{"formula": "hexagonal intermetallic AuCo4In3", "sg": "P-6m2", "xc": "DFT-PBEsol", "remark": "another spin order may be lower", "magnetic moment [μB/formula unit]": 6.81}
{"formula": "monoclinic bismuth phosphide (BiP9)", "sg": "P21/m", "xc": "DFT-HSE06", "magnetic moment [μB/formula unit]": 0.00}
{"formula": "Rb3TmU3O12", "sg": "R-3m", "xc": "DFT-r2SCAN", "remark": "4f moments left out", "magnetic moment [μB/formula unit]": 0.00}
{"formula": "tetragonal potassium beryllium fluoride (KBe2F5)", "sg": "I-42m", "xc": "r²SCAN+rVV10", "magnetic moment [μB/formula unit]": 0.00}
{"formula": "BiMn2O5", "sg": "Pbam", "xc": "B3LYP", "remark": "in its own antiferromagnetic order", "magnetic moment [μB/formula unit]": 0.00}
{"formula": "TlTaSe2", "sg": "P63/mmc", "xc": "DFT-r2SCAN", "magnetic moment [μB/formula unit]": 0.00}
{"formula": "tetragonal tantalum niobium sulfide (TaNbS)", "sg": "P4/nmm", "xc": "r²SCAN+rVV10", "magnetic moment [μB/formula unit]": 0.00}
{"formula": "orthorhombic HgCdAs2P2", "sg": "C2221", "xc": "r²SCAN+rVV10", "magnetic moment [μB/formula unit]": 0.00}